We ran r2SCAN+U on monoclinic Ti₂OsO₆ (P2₁/c, #14) and found that its ρ is 6.66 g/cm^3.

When triclinic Bi₁₄CrO₂₄ (P1, #1) is calculated with r²SCAN, the ρ is 8.53 g/cm^3, the energy relative to competing phases is -2 meV atom⁻¹ and the cohesive energy is 4.03 eV atom⁻¹.

When orthorhombic MoGa₄ (Cmmm, #65) is calculated with r²SCAN, the ρ is 7.00 g/cm^3, the cohesive energy is 3.21 eV atom⁻¹ and the Fermi-level density of states is 0.414 per eV per atom.

We ran r2SCAN+rVV10 on a-Ge₀.₃₂As₀.₃₃Se₀.₃₅ (remark: a learned potential made the glass) and found that its mass density is 4.71 g/cm^3.

We ran r²SCAN on orthorhombic Sr₂Ni₂SiP (Cmc2₁, #36) and found that its ρ is 4.59 g/cm^3, its energy relative to competing phases is 50 meV atom⁻¹, its cohesive energy is 4.27 eV atom⁻¹ and its Fermi-level density of states is 0.52 per eV per atom.

When tetragonal Sr₂NbO₄ (I4/mmm, #139) is calculated with r2SCAN+rVV10, the ρ is 5.44 g/cm^3, the energy relative to competing phases is 22 meV atom⁻¹, the cohesive energy is 6.25 eV atom⁻¹ and the Fermi-level density of states is 0.23 per eV per atom.

When tetragonal TiNbAl₂ (P4/mmm, #123) is calculated with GGA-PBEsol, the ρ is 5.05 g/cm^3, the energy relative to competing phases is 4 meV atom⁻¹ and the Fermi-level density of states is 0.62 per eV per atom.

We ran r2SCAN+D3(BJ) on triclinic Hf₂ZrTaSe₂Te₆ (P1, #1) and found that its ρ is 7.531 g/cm^3, its average nearest-neighbor distance is 2.736 Å, its a-axis lattice constant is 7.670 Å, its b-axis lattice constant is 7.672 Å, its lattice parameter c is 7.719 Å and its Zr–neighbour distance averaged over the 6 closest atoms is 2.826 Å.

When monoclinic La₃Cu₂In₄ (C2/m, #12) is calculated with r²SCAN, the ρ is 7.13 g/cm^3.

When Gd (P63/mmc) is measured, the density is 7.9 g/cm³ (hcp) and the cohesive energy is 4.14 eV per atom (0 K). We ran r²SCAN on hcp gadolinium (P6₃/mmc, #194) and found that its ρ is 7.71 g/cm^3, its energy relative to competing phases is 0 meV atom⁻¹ and its cohesive energy is 4.02 eV atom⁻¹.

In the lab, IrSbSe (P213) shows a density of 11.04 g/cm³ (pyrite type, 298 K, ordered, X-ray density) and a = 6.184 Å (pyrite type, 298 K, ordered). We ran r²SCAN on ullmannite-type IrSbSe (P213) and found that its ρ is 10.79 g/cm^3, its average nearest-neighbor distance is 2.582 Å, its a-axis lattice constant is 6.230 Å and its ⟨d⟩ from the Se site to its 4 NNs is 2.586 Å.

We ran r2SCAN+U on triclinic Mn₂InWO₆ (P1, #1) and found that its ρ is 7.08 g/cm^3 and its energy relative to competing phases is 59 meV atom⁻¹.

We ran r2SCAN+rVV10 on monoclinic ScVAsSe₂ (P2/m, #10) and found that its ρ is 5.22 g/cm^3, its energy relative to competing phases is 84 meV atom⁻¹, its cohesive energy is 4.78 eV atom⁻¹ and its Fermi-level density of states is 0.17 per eV per atom.

We ran r2SCAN+rVV10 on trigonal KPu₂Cl₆ (P3̄1m, #162) and found that its ρ is 4.23 g/cm^3.

When triclinic Zn₄Sn₄AsP₅Sb₂ (P1, #1) is calculated with r²SCAN, the ρ is 5.037 g/cm^3, the average nearest-neighbor distance is 2.453 Å, the a-axis lattice constant is 7.147 Å, the b-axis lattice constant is 7.151 Å, the lattice parameter c is 8.270 Å and the As–neighbour distance averaged over the 4 closest atoms is 2.558 Å.

We ran r²SCAN on cubic Ru₂ZrSi (Fm3̄m, #225) and found that its ρ is 9.06 g/cm^3, its energy relative to competing phases is 0 meV atom⁻¹ and its cohesive energy is 6.52 eV atom⁻¹.

When PrC16Br2 (Pmma) is calculated with r2SCAN+rVV10, the ρ is 2.89 g/cm^3 and the Fermi-level density of states is 0.14 per eV per atom.

We ran r²SCAN on tetragonal NiTi₆N₇ (I4/mmm, #139) and found that its ρ is 5.60 g/cm^3, its energy relative to competing phases is 54 meV atom⁻¹, its cohesive energy is 6.39 eV atom⁻¹ and its Fermi-level density of states is 0.37 per eV per atom.

We ran r²SCAN on tetragonal Ir₂Pd₂SbAs (P4mm, #99) and found that its ρ is 12.94 g/cm^3, its average nearest-neighbor distance is 2.476 Å, its a-axis lattice constant is 3.999 Å, its lattice parameter c is 6.370 Å and its ⟨d⟩ from the Ir site to its 12 NNs is 2.811 Å.

We ran r²SCAN on tetragonal ScIr₂Si₂ (I4/mmm, #139) and found that its ρ is 10.33 g/cm^3, its energy relative to competing phases is -4 meV atom⁻¹, its cohesive energy is 6.57 eV atom⁻¹ and its Fermi-level density of states is 0.38 per eV per atom.

We ran r²SCAN on cubic Sc₆Cu₁₆Al₇ (Fm3̄m, #225) and found that its ρ is 5.82 g/cm^3, its energy relative to competing phases is -15 meV atom⁻¹, its cohesive energy is 4.25 eV atom⁻¹ and its Fermi-level density of states is 0.39 per eV per atom.

We ran r2SCAN+rVV10 on MnAuNbS4 (P3m1) and found that its ρ is 6.08 g/cm^3, its energy relative to competing phases is 3 meV atom⁻¹, its cohesive energy is 4.65 eV atom⁻¹ and its Fermi-level density of states is 0.06 per eV per atom.

We ran r²SCAN on cubic ZrRuPo (F4̄3m, #216) and found that its ρ is 10.06 g/cm^3, its energy relative to competing phases is 103 meV atom⁻¹ and its cohesive energy is 5.24 eV atom⁻¹.

We ran HSE on triclinic AuGa₂₄B₇N₃₂ (P1, #1) and found that its ρ is 5.90 g/cm^3.